Computed values

| formula | space group | method | result |
|---|---|---|---|
| Fe2CoBO5 | #2 | PBE+U | conventional cell volume (Z = 2) 203.2 Å³; volume per atom 11.29 Å³ |
| InAl3Sb4 | I-42m | DFT (r2SCAN) | cell volume V (16 atoms) 492.0 Å³ |
| Ir3Ni3GeSi2 | #174 | DFT-PBE | unit cell volume (9 atoms) 115.4 Å³ |
| Nb2Ru5 | R-3m | PET-OMAD-S (machine-learned potential) | volume of the conventional unit cell (hexagonal axes, 21 atoms) 304.8 Å³ |
| CuInSn6 | R-3 | hybrid DFT (HSE06) | volume of the conventional unit cell (hexagonal axes, 24 atoms) 620.4 Å³; volume per atom 25.85 Å³ |
| VW4Sn | #38 | DFT-PBEsol | cell volume V (Z = 2) 190.4 Å³; volume per atom 15.86 Å³ |
| Cd2GeBr6 | P-31m | r2SCAN+rVV10 | unit cell volume (Z = 1) 260.4 Å³ |
| Ta3NbOs2 | Cmmm | DFT (r2SCAN) | volume of the unit cell 197.4 Å³; number of atoms in the cell 12 |